DFT results

rhombohedral AgTaO3 (R3c)
functional: r²SCAN
highest longitudinal piezoelectric constant e: 10.8 C/m2
maximum longitudinal piezoelectric strain constant: 44.3 pC/N
maximum piezoelectric strain constant in shear: 78.2 pC/N
maximum longitudinal piezoelectric voltage coefficient: 12.0 mV m/N
square of the maximum thickness-mode electromechanical coupling factor: 10.0 %
largest thickness-shear coupling k²: 15.4 %

Ni7CuGe2Si2 (Pm)
functional: r²SCAN
modulus of rigidity (G): 56 GPa
E: 152 GPa

NiAgAu2In2 (P3m1)
functional: WC
formation energy: -0.1 eV atom⁻¹

PaMo4O12 (I4/mmm)
functional: r2SCAN+U
calculated E_gap with SO coupling: 0.00 eV

In3 Ni2 (P-3m1)
functional: r²SCAN
ω_max: 222 1/cm
mean phonon frequency: 137 1/cm
Debye characteristic temperature from the first moment of the phonon spectrum: 264 K
widest gap in the phonon density of states: 0 1/cm
energy of zero-point lattice vibrations: 25.6 meV per atom
c_v at 298 K: 0.259 J g⁻¹ K⁻¹

Ag2 Li2 S4 Ti1 (I-42m)
functional: r²SCAN
vibrational contribution to the free energy at 50 K: 39 meV per atom
vibrational contribution to the free energy at 100 K: 35 meV per atom
vibrational contribution to the free energy at 200 K: 17 meV per atom
vibrational contribution to the free energy at 298 K: -10 meV per atom
vibrational contribution to the free energy at 600 K: -136 meV per atom
vibrational contribution to the free energy at 1000 K: -361 meV per atom

Pt1 Ru7 (Fmm2)
functional: HSE
remark: doubtful: it includes the strain energy of another functional's geometry
formation energy: 0.0 eV atom⁻¹

Ba5As2OSe (Cmc21)
functional: r2SCAN+rVV10
distance to the convex hull: 46 meV per atom
atomization energy per atom: 4.43 eV atom⁻¹
D_calc: 5.15 g/cm3